1. Y2SSeH2 (#164): PET-OMAD-S (machine-learned potential) lowest q = 0 optical phonon frequency ν_opt (minus sign if imaginary) 129.9 cm-1